DFT results

[r2SCAN] ErSi (Pnma): unit cell volume = 166.5 Å³, number of atoms in the cell = 8
[r2SCAN] WAlS4 (Cmmm): unit cell volume (Z = 2) = 228.5 Å³, volume per atom = 19.04 Å³
[PBE] TaNbSi2 (Fm-3m): unit cell volume = 250.8 Å³, number of atoms in the cell = 16
[MS0] Na3AgO2 (Ibam, no. 72): conventional cell volume (Z = 4) = 345.0 Å³